Simulation summary

[DFT-r2SCAN] YbAl₂Ge₂ (space group P3̄m1): 450 nm reflectance = 47 %, 550 nm reflectance = 41 %, 633 nm reflectance = 41 %, 650 nm reflectance = 41 %
[DFT-r2SCAN] Rb₃Ag₂F₆ (space group I4/mmm): 450 nm reflectance = 2 %, 550 nm reflectance = 3 %, 633 nm reflectance = 5 %, 650 nm reflectance = 6 %
[DFT-r2SCAN] PdAl₂ (space group Fm3̄m): 450 nm reflectance = 41 %, 550 nm reflectance = 87 %, 633 nm reflectance = 91 %, 650 nm reflectance = 92 %
[DFT-r2SCAN] ScNiAlN (space group P4/nmm): 450 nm reflectance = 37 %, 550 nm reflectance = 40 %, 633 nm reflectance = 37 %, 650 nm reflectance = 37 %
[DFT-r2SCAN] CaCe3P4 (space group Cmmm): 450 nm reflectance = 37 %, 550 nm reflectance = 38 %, 633 nm reflectance = 41 %, 650 nm reflectance = 40 %
[DFT-r2SCAN] YPtSi2 (space group Immm): 450 nm reflectance = 46 %, 550 nm reflectance = 46 %, 633 nm reflectance = 45 %, 650 nm reflectance = 45 %
[DFT-r2SCAN] Sc4SiTeSe2 (space group P2/m): 450 nm reflectance = 30 %, 550 nm reflectance = 37 %, 633 nm reflectance = 39 %, 650 nm reflectance = 39 %
[DFT-r2SCAN] Ag₂Au₂Zn (space group Cmc2₁): 450 nm reflectance = 71 %, 550 nm reflectance = 75 %, 633 nm reflectance = 83 %, 650 nm reflectance = 83 %
[DFT-r2SCAN] La₂NiAg (space group P4/mmm): 450 nm reflectance = 45 %, 550 nm reflectance = 54 %, 633 nm reflectance = 53 %, 650 nm reflectance = 53 %
[DFT-r2SCAN] WMnRhIr (space group Pmmm): 450 nm reflectance = 63 %, 550 nm reflectance = 64 %, 633 nm reflectance = 62 %, 650 nm reflectance = 61 %
[DFT-r2SCAN] TaNb₈ (space group I4/mmm): 450 nm reflectance = 56 %, 550 nm reflectance = 52 %, 633 nm reflectance = 52 %, 650 nm reflectance = 53 %
[DFT-r2SCAN] LiPd₂Au₅ (space group I4/mmm): 450 nm reflectance = 54 %, 550 nm reflectance = 62 %, 633 nm reflectance = 66 %, 650 nm reflectance = 67 %